DFT results

compound; symmetry; functional; absolute difference between the RPA and DFT formation energies [eV per atom]
COTi2; R-3m; derived from r²SCAN and from the RPA on formation and cohesion (on r²SCAN's orbitals); 0.09